DFT results

Q: What does r²SCAN give for Ba2MgPtO6 in No. 225?
A: The Curie temperature is 232 K, the mean field temperature is 305 K, the Curie Weiss temperature is 305 K and the magnon bandwidth is 117 meV.

Q: What does HSE give for NiAl in No. 38 (on the lattice of AgAl)?
A: The density of states within about 0.2 eV of the Fermi level is 0.352 states/eV per atom.

Task: estimate the r2SCAN+U+rVV10 result for MnGeTeO6 in No. 4.
Answer: net magnetic moment 0.00 μB per atom

Q: What does r2SCAN+rVV10 give for erniggliite (Tl2SnAs2S6)?
A: The quadrupole coupling size (As) is 143 MHz, the highest NQR line (As) is 71.3 MHz, the field gradient Vzz (S) is -14.3 ×10²¹ V/m², the field gradient's asymmetry (S) is 0.97, the quadrupole coupling size (S) is 24.0 MHz and the highest NQR line (S) is 13.8 MHz.

Task: estimate the r2SCAN+rVV10 with HSE06 band edges result for P6_3mc BeO(11-20)/Fm-3m NaF(100).
Answer: valence offset (film less substrate) 2.85 eV and conduction offset (film less substrate) 3.61 eV

Task: estimate the HSE result for P incorporated on the Al site (PAl) in a-O60Al40 (mean over sites) (remark: this method missed its lab check; a learned potential made the glass; often inside a band).
Answer: vertical level above valence band (charge 0 to +1) 0.20 eV and vertical level below conduction band (charge 0 to +1) 5.26 eV

Task: estimate the r²SCAN result for Ca2Co2Ni15 in No. 166.
Answer: quadrupole coupling size (Co) 44.6 MHz and highest NQR line (Co) 9.56 MHz

Task: estimate the r²SCAN result for V6InSn in Pm-3.
Answer: shear modulus 63.5 GPa, Young's modulus 160 GPa, Poisson ratio 0.26, density 7.01 g/cm³, hydrostatic bulk modulus 113 GPa and universal anisotropy index 0.23